Calculated properties

| Formula | Symmetry | System | Theory | Remark | Result |
|---|---|---|---|---|---|
| Ga6TiLi | P4/mmm | spin-orbit: if heavy | phonons alone in r2SCAN, at 300 K | - | ρph(300 K) from r2SCAN with any SOC correction 25.26 uOhm cm; r2SCAN electron mean free path at 300 K, including any spin-orbit correction 5.6 nm |
| bismuth orthosilicate (Bi4Si3O12) | I-43d | Hg atom occupying a Bi lattice site (Hg_{Bi}), 1 out of 8 | DFT (PBEsol) | doubtful | net spin magnetic moment per cell 0.082 μ_B; highest spin moment of any atom 0.005 μ_B |
| PbIrV | F-43m | - | DFT (PBEsol) | - | volume per atom 19.1 Å³ per atom |
| VNbO5 | Pnma | Br atom occupying an O lattice site (Br_{O}) (site 3 of 4), 1 out of 20 | r2SCAN meta-GGA | doubtful: the moment doesn't fit the electron count, so bands are partly filled on this k-mesh | net spin magnetic moment per cell 0.841 μ_B; highest spin moment of any atom 0.122 μ_B |
| Au3AgRb4 | Im-3m | - | r2SCAN meta-GGA | - | volume per atom 35.2 Å³ per atom |
| Al8C3N4 | R-3m | - | r2SCAN meta-GGA | - | average linear thermal expansion coefficient at 300 K 4.3 10⁻⁶/K; mean coefficient of linear thermal expansion from 300 to 1000 K 6.2 10⁻⁶/K; mean linear CTE at 300 K (full QHA) 4.4 10⁻⁶/K; Gruneisen constant at 300 K 0.95; (∂P/∂T)_V at 300 K 2.3 MPa/K; volumetric expansion from zero-point vibrations relative to the static lattice 0.85 % of volume |
| PdEuGe3 | I4mm | (100) face, 6.6 Å thick film | HISS | - | calculated energy gap 0.00 eV |
| CuPd2Mg3 | Cmmm | - | r2SCAN meta-GGA | - | 4d orbital population per Pd atom (occupied states) 9.7; DOS-weighted average of E − EF over occupied Pd 4d states -3.24 eV; 3d orbital population per Cu atom (occupied states) 9.9; DOS-weighted average of E − EF over occupied Cu 3d states -3.06 eV |
| LiFeGeO4 | Imma | - | r2SCAN+U shifted to the HSE06 gap | - | direct absorption edge (α = 1 μm⁻¹) 3.46 eV; calculated absorption onset energy minus bandgap 0.53 eV; direct absorption edge (α = 10 μm⁻¹) 4.56 eV; direct-transition absorption coefficient α(589 nm) 0.00 per μm; ideal PCE at 0.5 μm absorber thickness (direct transitions only) 1.4 % |
| SnPdTe4 | P2/m | - | HSE06 hybrid DFT | - | calculated E_gap with SO coupling 0.00 eV |
| FeAgI4 | I-4 | Se atom occupying an I lattice site (Se_{I}), 5% Se doping | r2SCAN meta-GGA | not the ground state | net spin magnetic moment per cell 24 μ_B; highest spin moment of any atom 3.700 μ_B |
| Pt7AgGe2 | Cm | - | HSE06 hybrid DFT | - | calculated energy gap 0.00 eV |
| Al10Ir2Y | Cmcm | - | r2SCAN meta-GGA | - | L* value 81; colour parameter a* -1; CIELAB yellow-blue coordinate b* 0.00; chroma C* 1 |
| Rh2ScB3 | Cmcm | - | r2SCAN meta-GGA | - | Sc-3d N(EF) per eV per Sc atom 0.22; Rh-4d N(EF) per eV per Rh atom 0.43; B-2p N(EF) per eV per B atom 0.13 |
| V3NbGe8 | Immm | - | DFT (PBEsol) | - | volume per atom 14.8 Å³ per atom |
| InSeH | Pm | - | HSE06+D3 | - | volume per atom 25.2 Å³ per atom |